{"formula": "AlWO4", "sg": "Cmmm", "xc": "r2SCAN+U", "dν/dP of the highest-wavenumber mode [cm-1/GPa]": 4.9, "mode gamma of the highest-energy phonon": 1.38, "minimum Grüneisen coefficient of vibrational modes with wavenumbers of at least 50 cm-1": -3.88, "volumetric elastic modulus [GPa]": 248}